## gray antimony (Sb), -2.25% biaxial strain in the (10-10) plane
r2SCAN meta-GGA results
remark: doubtful: the k-mesh, or the interpolation on it, may be too coarse
density of states within about 0.2 eV of the Fermi level: 0.070 states/eV per atom

## hcp Cd [P63/mmc]
PBE+D3 results
density of states within about 0.2 eV of the Fermi level: 0.240 states/eV per atom
mean Fermi velocity: 13.02 10⁵ m/s
Drude plasma energy (mean over directions): 7.869 eV
Drude plasma energy (in the basal plane): 7.574 eV
Drude plasma energy (along c): 8.426 eV
resistivity times mean free path, ρλ (mean over directions): 12.26 10⁻¹⁶ Ω m²

## AgSn3 [No. 164]
r2SCAN meta-GGA results
density of states within about 0.2 eV of the Fermi level: 0.473 states/eV per atom
mean Fermi velocity: 9.677 10⁵ m/s

## Ta2CoNi [No. 47]
r2SCAN meta-GGA results
density of states within about 0.2 eV of the Fermi level: 0.939 states/eV per atom
mean Fermi velocity: 4.116 10⁵ m/s
Drude plasma energy (mean over directions): 6.191 eV
resistivity times mean free path, ρλ (mean over directions): 6.376 10⁻¹⁶ Ω m²

## KCuP [P63/mmc]
rSCAN results
density of states within about 0.2 eV of the Fermi level: 0.618 states/eV per atom

## In2Ni [I4/mcm]
DFT (PBEsol) results
remark: doubtful
density of states within about 0.2 eV of the Fermi level: 0.442 states/eV per atom

## D022 InPd3
DFT (PBE) results
density of states within about 0.2 eV of the Fermi level: 0.421 states/eV per atom
mean Fermi velocity: 6.311 10⁵ m/s

## Zr2TiN3 [P-3m1]
r2SCAN meta-GGA results
density of states within about 0.2 eV of the Fermi level: 0.342 states/eV per atom
Drude plasma energy (along c): 7.279 eV
resistivity times mean free path, ρλ (mean over directions): 8.400 10⁻¹⁶ Ω m²
resistivity times mean free path, ρλ (in the basal plane): 8.473 10⁻¹⁶ Ω m²
resistivity times mean free path, ρλ (along c): 8.259 10⁻¹⁶ Ω m²